First-principles data

Ti5Sn2 (C2/m) was studied in r2SCAN, where its E_f equals -0.33 eV atom⁻¹. TaV₃Pt₄ (I4/mmm, no. 139) was studied in r²SCAN+SOC, where its E_f equals -0.62 eV atom⁻¹. YCuZnSi₂ (I4̄m2, no. 119) was studied in r2SCAN, where its E_f equals -0.51 eV atom⁻¹. Within r2SCAN, CrPd₆Bi (P4/mmm, no. 123) is found to have an E_f of -0.19 eV atom⁻¹. Within MACE-MPA-0 (machine-learned potential), Co₂Rh₄Ni₅ (P1̄, no. 2) is found to have an E_f of 0.04 eV atom⁻¹. Within r²SCAN+rVV10, Rb2InGaBr6 (Fm-3m) is found to have an E_f of -1.32 eV atom⁻¹. Within r2SCAN, Rh17Ge22 (I-42d) is found to have an E_f of -0.47 eV atom⁻¹. Within r2SCAN, Co3Sb (Pm-3m) is found to have an E_f of 0.26 eV atom⁻¹.